According to GGA-PBEsol, V3Mo (#71) has a unit cell volume (Z = 2) of 108.1 Å³.
At the LDA level, Y2Mn3Ni (R-3m) shows a volume of the conventional unit cell (hexagonal axes) of 259.7 Å³ and a number of formula units Z of 3.
At the LDA level, Hf3Ti3CoSeS (P-6) shows a conventional cell volume (9 atoms) of 139.5 Å³.
At the PET-OMat-S (machine-learned potential) level, ScNiSi (#62) shows a unit-cell volume (Z = 4) of 178.8 Å³.
According to GGA-PBEsol, CaMg2Bi2 (#69) has a conventional cell volume (Z = 4) of 579.1 Å³.
At the r²SCAN level, Na3AgGe (#63) shows a volume of the conventional unit cell (Z = 4) of 465.6 Å³ and a volume per atom of 23.28 Å³.
At the r²SCAN level, strontium hexafluorogermanate (#225) shows a volume of the unit cell of 595.0 Å³ and a number of atoms in the cell of 32.
At the r²SCAN level, Pr4Sc5Rh7O24 (#4) shows a unit cell volume of 916.0 Å³ and a number of formula units Z of 2.